Simulation summary

With r²SCAN, we obtain for Zr8Ti (I4/mmm) a unit cell volume of 407.5 Å³ and a number of atoms in the cell of 18. Calculations on Zn3SnSe5 (Pmma) with r2SCAN+rVV10 yield a unit cell volume (Z = 2) of 446.9 Å³.